beta-TaNO by r2SCAN → volume of the conventional unit cell (12 atoms) 128.6 Å³
ZnCdSSe [P-6m2, No. 187] by PBEsol → volume of the conventional unit cell 153.7 Å³, number of formula units Z 2